First-principles data

Q: What does r²SCAN give for the lithium yttrium nickel boride LiYNi₄B₄ [C2, No. 5]?
A: The total spin moment is 0.00 μB per formula unit.

Q: What does r²SCAN+rVV10 give for the calcium magnesium phosphide Ca₅MgP₄ [Pm, No. 6]?
A: The total spin moment is 0.00 μB per formula unit.

Q: What does HSE06 give for the rubidium barium phosphide RbBaP [P4/nmm, No. 129]?
A: The total spin moment is 0.00 μB per formula unit.

Q: What does r²SCAN give for intermetallic LaIr₂ [Fd3̄m, No. 227]?
A: The total spin moment is 0.00 μB per formula unit.

Q: What does r²SCAN give for CaGa2Si2O8 [C2/c]?
A: The total spin moment is 0.00 μB per formula unit.

Q: What does r²SCAN give for Hf24PbSi15 [Imm2]?
A: The total spin moment is 0.00 μB per formula unit.

Q: What does r²SCAN+U give for the cobalt manganese oxide Co₃MnO₈ [P6₃mc, No. 186]?
A: The total spin moment is 0.00 μB per formula unit.

Task: estimate the LDA (VWN) result for NdS (neodymium monosulfide) [Fm3̄m, No. 225] (remark: other calculations of this phase find no net moment).
Answer: total spin moment 3.66 μB per formula unit